We ran r2SCAN+rVV10 on GeSe₄Sn₃ in Pm, No. 6 and found that its magnetic moment is 0.00 μB per formula unit.

We ran r2SCAN+rVV10 on EuLi₂Pb in Fm3̄m, No. 225 (remark: the magnetic order is undecided) and found that its magnetic moment is 0.00 μB per formula unit.

We ran r2SCAN on Co₂FeNRh in P4/mmm, No. 123 and found that its magnetic moment is 7.52 μB per formula unit.

We ran r2SCAN on Lu3NiRh2 in P4/mmm and found that its magnetic moment is 0.00 μB per formula unit.

When Ba2CeRuO6 in Fm-3m is calculated with vdW-DF-cx+U (remark: other calculations of this phase find no net moment), the magnetic moment is 2.02 μB per formula unit.

When quadruple perovskite Cr₄Cu₃O₁₂Y is calculated with r2SCAN+U, the magnetic moment is 6.0 μB per formula unit.

When CoIrNb₂ in R3̄m, No. 166 is calculated with PBEsol, the magnetic moment is 0.01 μB per formula unit.

We ran r2SCAN on Al₂As₅CuSi₂ in P1, No. 1 and found that its magnetic moment is 0.00 μB per formula unit.